Compound & Symmetry & System & Method & Remark & Heat of formation [eV/atom] & experimental value \\
\hline
rhombohedral Zr$_{2}$AuAl$_{3}$ & R-3m & - & SOGGA11 & - & -0.66 & - \\
Sb2O3(SO4)2 & R32 & - & r²SCAN+rVV10 & - & -1.38 & - \\
Se3S & P3121 & - & r²SCAN+rVV10 & - & 0.03 & - \\
Ti3NbMn2 & P4/mmm & - & r²SCAN & - & -0.05 & - \\
monoclinic CsKGeS$_{3}$ & C2/m & - & r²SCAN+rVV10 & - & -1.14 & - \\
rhombohedral Mg$_{3}$Hg$_{4}$Se$_{7}$ & R3m & ordered, space group R3m, 29% unlike pairs & OFR2 & doubtful: it includes the strain energy of another functional's geometry & -0.68 & - \\
tetragonal manganomanganic oxide (Mn$_{3}$O$_{4}$) & I4$_{1}$/amd & - & revPBE+D3 & D3 may have made this false & -1.62 & formation enthalpy -1386.6 kJ/mol (298 K) \\
triclinic GaTiF$_{6}$ & P-1 & - & r²SCAN+U & - & -3.30 & - \\
Cd4SnSiO8 & P2/m & - & LAK & doubtful: it includes the strain energy of another functional's geometry & -1.77 & - \\
orthorhombic YScIn$_{2}$ & Cmmm & - & r²SCAN & - & -0.55 & - \\
Ce2Fe12Co5 & R-3m & - & r²SCAN & - & -0.01 & - \\
tetragonal CaMg$_{2}$Ge & P4/nmm & - & r²SCAN & - & -0.40 & - \\
cubic HfPdCuSn & F-43m & - & BLYP & - & -0.30 & - \\
tetragonal GaGe$_{2}$Sb & I-42d & - & r²SCAN+rVV10 & - & 0.01 & - \\
orthorhombic Ag$_{4}$Cd$_{2}$InGa & Cmmm & - & PBEsol & - & -0.03 & - \\
2H-molybdenum(IV) selenide & P6$_{3}$/mmc & - & r²SCAN+rVV10 & - & -0.76 & formation enthalpy -234.4 kJ/mol (298 K, fluorine combustion calorimetry) \\
Cs2MnSnCl6 & Fm-3m & - & r²SCAN+U+rVV10 & - & -1.80 & - \\
monoclinic Li$_{16}$NiFe$_{8}$B$_{7}$O$_{32}$ & C2 & - & HSE06 & - & -2.10 & - \\
eitelite Na$_{2}$Mg(CO$_{3}$)$_{2}$ & - & - & HSE06 & - & -1.95 & - \\
hexagonal TiIrAl & P-62m & - & HSE06 & - & -1.05 & - \\
perfluoronaphthalene (C$_{10}$F$_{8}$) & - & - & r²SCAN+D3(BJ) & - & -0.85 & - \\
tetragonal PdGeSi & I4mm & - & PBEsol & - & -0.12 & - \\
Ru2Ni & C2/m & - & SevenNet-0 (machine-learned potential) & - & 0.12 & - \\
monoclinic RhIrGe$_{2}$ & P2$_{1}$/m & - & r²SCAN & - & -0.45 & - \\